First-principles data

Compound  Space group  Theory  Remark  Result
MgAlAsTe  R3m  r2SCAN+rVV10  -  unit cell volume (hexagonal axes) 327.0 Å³; number of formula units Z 3; volume per atom 27.25 Å³
NiSnP  F-43m  PBEsol  -  unit cell volume (12 atoms) 203.1 Å³
MgCoAu2B  P4/mmm  PET-OMat-S (machine-learned potential)  -  unit cell volume (5 atoms) 73.72 Å³
TiC  P63mc  RPBE  -  unit cell volume (8 atoms) 97.74 Å³; volume per atom 12.22 Å³
CdO  Fm-3m  HSE06+D3(BJ)  -  unit cell volume (Z = 4) 101.2 Å³
Pb3TiO5  Pmmn  r2SCAN+rVV10  -  unit cell volume 288.7 Å³; number of atoms in the cell 18
Mo4Cr3WMn4Mg4  P-43m  PBEsol  doubtful  unit cell volume 224.5 Å³; number of atoms in the cell 16
CaLa3Si8  P-4m2  r2SCAN+rVV10  -  unit cell volume (Z = 1) 257.0 Å³
SiGe3  Imm2  LDA  -  unit cell volume (16 atoms) 338.7 Å³
ZrMn5P3  P2_1/m  r2SCAN  -  unit cell volume (18 atoms) 237.1 Å³
BaRuTe  P-6m2  LDA  -  unit cell volume (Z = 1) 81.87 Å³
Y2S3  Pnma  r2SCAN+rVV10  -  unit cell volume 428.0 Å³; number of atoms in the cell 20
Be2SiC2  P42/nmc  r2SCAN+rVV10  -  unit cell volume 82.00 Å³; number of formula units Z 2; volume per atom 8.200 Å³
AgAl3  C2/m  EAM (force field)  -  unit cell volume 266.3 Å³; number of atoms in the cell 16
xenotime YPO4  -  r2SCAN  -  unit cell volume 287.3 Å³; number of atoms in the cell 24; volume per atom 11.97 Å³
BaRuP  P4/nmm  r2SCAN+D3(BJ)  -  unit cell volume (Z = 2) 160.8 Å³
ordered Hf0.5Zr0.5S2  P-4m2  PBEsol  -  unit cell volume 119.0 Å³; number of atoms in the cell 6
Nb2MoO6  P2_1/c  r2SCAN  -  unit cell volume 408.6 Å³; number of formula units Z 4
cubic GeSe  -  PBE  -  unit cell volume (8 atoms) 181.3 Å³
Nb2CCl2 MXene  P-3m1  r2SCAN+rVV10  -  unit cell volume 82.80 Å³; number of formula units Z 1
BaSr3In4O10  P1  PBE  -  unit cell volume 297.9 Å³; number of formula units Z 1
Fe5B2As  I4/mcm  r2SCAN  -  unit cell volume 330.2 Å³; number of formula units Z 4
LiHSe  Ama2  PBEsol  -  unit cell volume 211.1 Å³; number of formula units Z 4; volume per atom 17.59 Å³
PrCuO3  R-3c  PBEsol  -  unit cell volume (hexagonal axes, Z = 6) 331.6 Å³; volume per atom 11.05 Å³
Mg2HfPb  P4/mmm  r2SCAN  -  unit cell volume (Z = 1) 86.76 Å³
Nowotny–Juza LiZnP  -  WC  -  unit cell volume (Z = 4) 184.3 Å³; volume per atom 15.36 Å³
CuMn2S4  Fd-3m  r2SCAN  -  unit cell volume 968.8 Å³; number of atoms in the cell 56; volume per atom 17.30 Å³
Ge2SeS  P21/c  rev-vdW-DF2  -  unit cell volume 350.4 Å³; number of formula units Z 4
NaLaIrO4  I4mm  PBE  -  unit cell volume (14 atoms) 189.3 Å³
CuIn  P4/mmm  PBEsol  -  unit cell volume 33.43 Å³; number of atoms in the cell 2; volume per atom 16.72 Å³
ordered Mg0.4Cd0.6S0.8Se0.2  Imm2  PET-OMAD-S (machine-learned potential)  -  unit cell volume (20 atoms) 489.8 Å³; volume per atom 24.49 Å³
CoI2  P-3m1  LDA  -  unit cell volume 71.59 Å³; number of atoms in the cell 3